spinel LiV2O4 by DFT (r2SCAN) -> volume of the unit cell 553.3 Å³, number of formula units Z 8
W3MoSe8 (space group No. 44) by PBE+D3(BJ) -> volume of the unit cell 476.1 Å³, number of formula units Z 2
In4NSb3 (space group R3m) by DFT-PBEsol -> volume of the unit cell (hexagonal axes) 707.6 Å³, number of formula units Z 3
HgSnSe3 (space group P3m1) by DFT (LDA) -> volume of the unit cell 118.1 Å³, number of formula units Z 1
Sc4CSe2S (space group No. 119) by BEEF-vdW -> volume of the unit cell 293.5 Å³, number of atoms in the cell 16, volume per atom 18.34 Å³
Sr2ZrHfO6 (space group No. 38) by MACE-MPA-0+D3(BJ) (machine-learned potential) -> volume of the unit cell 286.1 Å³, number of atoms in the cell 20
FeRuRhGe (space group No. 216) by HSE12 -> volume of the unit cell (Z = 4) 212.8 Å³, volume per atom 13.30 Å³
Ag2Ga (space group No. 189) by DFT (r2SCAN) -> volume of the unit cell (Z = 3) 150.5 Å³